Formula, Symmetry, Theory, Result
Mg2 S5 Te1, C2/c, PET-OMat-S (machine-learned potential), unit-cell volume 727.0 Å³; number of formula units Z 4
Cu1 S2 Ta1, P6_3mc, r2SCAN+rVV10, unit cell volume 128.2 Å³; number of atoms in the cell 8
Cd1 S2 Zn1, P-4m2, TPSS, volume of the unit cell 91.48 Å³; number of formula units Z 1
rock-salt KCl, Fm-3m, PBE, volume of the conventional unit cell (8 atoms) 256.3 Å³; volume per atom 32.04 Å³
Li3 S4 Sb1, P-43m, r2SCAN, volume of the conventional unit cell 229.4 Å³; number of atoms in the cell 8
Ag6 Al2 Ta1, P4/nmm, r2SCAN, cell volume V (18 atoms) 303.8 Å³
usovite-type Ba2CaCuFe2F14, -, r2SCAN+U, unit-cell volume (Z = 4) 1095 Å³
Sn3S5Se, Cm, PET-OMat-S+D3(BJ) (machine-learned potential), cell volume V 421.4 Å³; number of formula units Z 2; volume per atom 23.41 Å³